O4TaY [I4_1md] was studied in MACE-MPA-0 (machine-learned potential), where its volume of the unit cell (24 atoms) equals 326.7 Å³. 3R-S2W [R3m] was studied in LDA, where its volume of the unit cell (hexagonal axes) equals 153.3 Å³ and its number of atoms in the cell equals 9. Within r2SCAN+rVV10, MoO8W3 [P-6m2] is found to have a volume of the unit cell of 135.7 Å³ and a number of formula units Z of 1. Within PBEsol, NSnY3 [Pm-3m] (remark: doubtful: two programs disagree under PBEsol) is found to have a volume of the unit cell of 106.5 Å³ and a number of formula units Z of 1. Within r2SCAN, NiPtV [Imm2] is found to have a volume of the unit cell (6 atoms) of 76.92 Å³. CoNa2O8Re2 [P-1] was studied in PBE+U, where its volume of the unit cell equals 167.0 Å³ and its number of formula units Z equals 1. K3NbO2SSe [Cm] was studied in rMS-RPBEl, where its volume of the unit cell (16 atoms) equals 508.5 Å³. AlO2SY [P4mm] was studied in r2SCAN, where its volume of the unit cell equals 72.95 Å³ and its number of atoms in the cell equals 5.